First-principles data

Task: estimate the DFT (LDA) result for rock-salt lanthanum monotelluride.
Answer: magnetic moment per formula unit 0.00 μB

Task: estimate the HSE06+D3(BJ) result for Re3S3Se2Te (P3m1, No. 156) (remark: another spin order may be lower).
Answer: net magnetic moment 2.89 μB/formula unit

Q: What does DFT-r2SCAN give for NaVO3·H2O (P21, No. 4)?
A: The total spin moment is 0.00 μB per formula unit.

Q: What does r2SCAN+U give for Bi2AuPuO8 (P-1, No. 2)?
A: The net magnetic moment is 1.00 μB per formula unit.

Task: estimate the DFT-r2SCAN result for Cs2NpO2F4 (C2/m).
Answer: total magnetic moment 1.00 μB/formula unit

Task: estimate the DFT-r2SCAN result for LiLaTi2O6 (Pmma, No. 51).
Answer: net moment 0.00 μB/formula unit

Q: What does r2SCAN+rVV10 give for Cu8Cd3PdSn4Te8Se8 (Imm2)?
A: The net moment per formula unit is 0.00 μB.

Task: estimate the DFT-r2SCAN result for KAu6Sb2 (P4/mmm).
Answer: net magnetic moment 0.00 μB per formula unit

Task: estimate the DFT (LDA) result for TiPdAs (P-62m).
Answer: total spin moment 0.15 μB/formula unit

Task: estimate the r2SCAN+rVV10 result for Fe3InSnPb (Amm2, No. 38) (remark: another spin order may be lower).
Answer: net magnetic moment 7.17 μB per formula unit

Task: estimate the r2SCAN+U result for CoF2 (P42/mnm).
Answer: net moment 0.00 μB/formula unit

Q: What does DFT-r2SCAN give for Sr4Ta3VO12 (I41/a, No. 88) (remark: the magnetic order is undecided)?
A: The total magnetic moment is 0.00 μB/formula unit.